Q: What does HSEsol give for monoclinic CrCa₁₅Sr₈Sb₁₆ (space group No. 8)?
A: The net magnetic moment is 4.0 μB per formula unit.

Task: estimate the PBE result for monoclinic FeCo (space group No. 15) (remark: another spin order may be lower).
Answer: total magnetic moment 4.37 μB per formula unit

Task: estimate the r2SCAN result for hexagonal MnMoP (space group No. 189).
Answer: magnetic moment 0.00 μB per formula unit

Q: What does r2SCAN give for monoclinic Sn₂Ac₅O₁₂ (space group No. 12)?
A: The total magnetic moment is 1.00 μB per formula unit.